First-principles data

Task: estimate the r²SCAN result for Ni8Au (I4/mmm).
Answer: permittivity at 633 nm (ε1) -18 and permittivity at 633 nm (ε2) 20

Task: estimate the r2SCAN with HSE06 band edges result for F at the O position (F_O) in rhombohedral SrC2O2N2 (R3c, no. 161) (site 18b at 0.17 0.42 0.54, in equilibrium with the phases into which the crystal would decompose) (remark: further charges may be stable).
Answer: formation energy with Fermi level at valence band top (charge +1) -0.35 eV, formation energy with Fermi level at valence band top (charge 0) 2.84 eV and formation energy with Fermi level at valence band top (charge -1) 5.77 eV

Q: What does r²SCAN give for tetragonal TaNbCu3Ti3 (P4mm, no. 99)?
A: The density of states within about 0.2 eV of the Fermi level is 1.001 states/eV per atom.

Task: estimate the r²SCAN result for orthorhombic Cr5NiRh6 (Immm, no. 71).
Answer: states at the Fermi level 0.78 per eV per atom

Q: What does r2SCAN+SOC give for p-type conduction in tetragonal La2ZnTi2O8 (P-4m2, no. 115)?
A: The Seebeck coefficient at 900 K (doping 1e+18 per cm³) is 825 μV/K, the Seebeck coefficient at 900 K (doping 1e+19 per cm³) is 627 μV/K, the Seebeck coefficient at 900 K (doping 1e+20 per cm³) is 430 μV/K and the Seebeck coefficient at 900 K (doping 1e+21 per cm³) is 240 μV/K.

Q: What does r²SCAN give for tetragonal TbCo4B4 (P4_2/nmc, no. 137)?
A: The electrons per atom (filled shells, Tb 5d) is 2.3, the band centre from the Fermi level (filled shells, Tb 5d) is -3.80 eV, the electrons per atom (filled shells, Co 3d) is 7.8, the band centre from the Fermi level (filled shells, Co 3d) is -2.41 eV, the electrons per atom (filled shells, B 2p) is 2.6 and the band centre from the Fermi level (filled shells, B 2p) is -4.50 eV.

Task: estimate the AM05 result for monoclinic Cu2ZnGa2Se5 (Cm, no. 8) (remark: doubtful: it includes the strain energy of another functional's geometry).
Answer: formation energy -0.43 eV/atom

Q: What does HSE give for tetragonal CsRbEu2Bi2 (P4mm, no. 99)?
A: The calculated band gap is 1.18 eV.

Q: What does r2SCAN+rVV10 shifted to the HSE06 gap give for RbScGa2Cl6 (R3)?
A: The refractive index at long wavelengths is 1.87, the electronic permittivity is 3.51, the refractive index at 589 nm is 1.94, the birefringence at long wavelengths is 0.036, the birefringence at 589 nm is 0.046 and the Abbe number is 19.

Q: What does MACE-MPA-0 (machine-learned potential) give for CrNi5 (Amm2)?
A: The volume is 11.0 Å³/atom.

Q: What does r2SCAN+SOC give for electrons in the conduction band of skutterudite IrSb3 (remark: The undoped crystal's own electrons and holes change the coefficient by 10 μV/K or more up to 10¹⁸ per cm³ at 600 K and up to 10¹⁹ at 900 K, and the second set's often at heavier doping and lower temperature too. Those values, of which some even have their sign reversed, hang on the gap, and on giving electrons and holes the same relaxation time. HSE06 gives these bands a gap of 0.70 eV)?
A: The highest power factor over relaxation time (300 K) is 12 ×10¹⁰ W/(m K² s), the highest power factor over relaxation time (600 K) is 29 ×10¹⁰ W/(m K² s) and the highest power factor over relaxation time (900 K) is 48 ×10¹⁰ W/(m K² s).

Q: What does r²SCAN give for rhombohedral Cs4La3YO8 (R-3m, no. 166)?
A: The field gradient Vzz (La) is 22.5 ×10²¹ V/m², the field gradient's asymmetry (La) is 0.19, the quadrupole coupling size (La) is 112 MHz, the highest NQR line (La) is 23.9 MHz, the field gradient Vzz (Y) is 8.19 ×10²¹ V/m² and the field gradient's asymmetry (Y) is 0.00.

Q: What does r²SCAN give for tetragonal Y4Pt (I4/m, no. 87)?
A: The elastic constant (C16) is 15.7 GPa.

Q: What does r²SCAN give for tetragonal La2RhPd3Ga4 (P-4m2, no. 115)?
A: The electrons per atom (filled shells, La 5d) is 2.0, the band centre from the Fermi level (filled shells, La 5d) is -2.55 eV, the electrons per atom (filled shells, La 4f) is 0.2, the band centre from the Fermi level (filled shells, La 4f) is -1.86 eV, the electrons per atom (filled shells, Rh 4d) is 8.4 and the band centre from the Fermi level (filled shells, Rh 4d) is -2.54 eV.

Q: What does LDA give for AgInSn2 (P4/mmm)?
A: The volume is 23.1 Å³/atom.

Task: estimate the r²SCAN result for Y10B14O3 (P-3m1).
Answer: formation energy -1.18 eV/atom

Q: What does r²SCAN give for the (10-11) surface of Hf5Al3N (P63/mcm) (ending in HfAl over HfAl and HfAl)?
A: The work function is 3.84 eV.

Task: estimate the r2SCAN+rVV10 result for amorphous Si70P16Ca14 oxide (remark: a learned potential made the glass; the cells have voids).
Answer: mean Born charge (Ca) 2.34 e, mean Born charge (O) -1.62 e, mean Born charge (P) 3.37 e and mean Born charge (Si) 3.26 e

Q: What does r²SCAN give for orthorhombic Ca2AuN (Cmcm, no. 63)?
A: The elastic constant (C44) is 39.1 GPa, the elastic constant (C55) is 31.9 GPa and the elastic constant (C66) is 21.1 GPa.

Q: What does r²SCAN give for tetragonal RaNb5O8 (P4/m, no. 83)?
A: The field gradient Vzz (Ra) is 15.1 ×10²¹ V/m² and the field gradient's asymmetry (Ra) is 0.00.

Task: estimate the r2SCAN+U result for monoclinic Ni2P3O10 (P2_1/m, no. 11).
Answer: distance to the next valence band of its spin 0.00 eV

Q: What does r²SCAN give for rhombohedral Be2GeO4 (R-3, no. 148)?
A: The electron mass (in the ab plane) is 0.52 m_e and the electron mass (along c) is 0.51 m_e.

Task: estimate the r²SCAN result for tetragonal Ni4Zn3Sn (I4/mmm, no. 139).
Answer: width of hyperbolic range 0.00 eV and mean interband ε2 from 800 to 2500 nm 16

Task: estimate the HSE result for monoclinic In4AlP3SbAs (Cm, no. 8) (P1 order with 67% unlike pairs).
Answer: volume 26.7 Å³/atom